Calculated properties

With r2SCAN with HSE06's shift, we obtain for a-Hf-Si-Al-O (cation ratio Hf:Si:Al = 44:35:21) (remark: a learned potential made the glass) a theoretical Tauc band gap of 5.99 eV and a n at 633 nm of 1.788.

Calculations on GeAsP (space group No. 1) with r2SCAN+rVV10 shifted to the HSE06 gap yield an index of refraction at 589 nm for light polarized 25° from the c-axis of 4.00, a principal refractive index at 589 nm (28° from a) of 4.07 and a n(589 nm) at 45° from the b axis of 4.57.

With AM05, we obtain for AuLiRh₆Pt₄ (space group No. 139) (remark: doubtful: it includes the strain energy of another functional's geometry) a formation energy per atom of -0.01 eV per atom.

With r2SCAN, we obtain for InCu₂Y (space group No. 51) a formation energy per atom of -0.37 eV per atom.

Calculations on GaFeZr₄ (space group No. 124) with r2SCAN yield a smallest iron–iron separation d_min of 2.67 Å, a smallest gallium–gallium separation d_min of 2.67 Å and a shortest Zr–Fe bond length of 2.79 Å.

Calculations on V₈CuO₂₀ (001) (space group No. 25) with r2SCAN (remark: perhaps lowered by a distortion) yield a surface formation energy of 0.24 J/m^2.

Calculations on GdTlTe₂ (101̄4) (space group No. 166) (outermost layer Te, subsurface TlGd, from the bulk band edges) with r2SCAN+rVV10 yield a surface electron affinity (EA) of 3.23 eV.

Calculations on BeLiSb (space group No. 186) (absolute temperature 600 K) with r2SCAN yield a frequency below which phonons contribute 50% of κ_L of 80 cm⁻¹ and a frequency below which phonons contribute 90% of κ_L of 110 cm⁻¹.

Calculations on SnZrO₄ (space group No. 7) with PBEsol yield a frequency of the lowest Γ-point optical mode (negative values denote imaginary frequencies) of 127.1 cm⁻¹.

Calculations on MgAgAs-type SnAuEr with r2SCAN yield a mean ε_∞ of 19.33.

Calculations on Rb2AgMoBr6 (space group R-3m) with r2SCAN+U+rVV10 yield a hull distance of 10 meV/atom and a density ρ of 4.51 g/cc.

With r2SCAN, we obtain for Hf₂CaF₁₁ (space group No. 72) an electric field gradient V_zz at Ca of 1.77 ×10²¹ V/m², a (V_xx − V_yy)/V_zz at the Ca site of 0.18, an abs(C_Q) for Ca of 1.74 MHz, a highest Ca NQR frequency of 0.373 MHz, an electric field gradient V_zz at Hf of -18.5 ×10²¹ V/m² and a (V_xx − V_yy)/V_zz at the Hf site of 0.75.